At the Boltzmann equation in the hybrid HSE06 level, Cu2CdSiTe2S2 in C2 shows a share of the lattice thermal conductivity that is tunnelling between modes in HSE06 at 300 K of 2.00 %, a ratio of the best direction's lattice thermal conductivity to the worst's at 300 K by the Boltzmann equation in HSE06 of 1.16, a lattice thermal conductivity in its worst direction at 300 K by the Boltzmann equation in HSE06 of 3.14 W/(m K), a mean width of the phonons, as a share of their frequency, in HSE06 at 300 K of 3.1 % and a mean lattice thermal conductivity at 300 K by the Boltzmann equation in HSE06 of 3.47 W/(m K).

According to Boltzmann equation in the hybrid HSE06, Na4Tl4Al6Si6O24BrF in P2 has a share of the lattice thermal conductivity that is tunnelling between modes in HSE06 at 300 K of 60 %, a ratio of the best direction's lattice thermal conductivity to the worst's at 300 K by the Boltzmann equation in HSE06 of 1.02, a lattice thermal conductivity in its worst direction at 300 K by the Boltzmann equation in HSE06 of 1.00 W/(m K), a mean width of the phonons, as a share of their frequency, in HSE06 at 300 K of 5.7 % and a mean lattice thermal conductivity at 300 K by the Boltzmann equation in HSE06 of 1.01 W/(m K).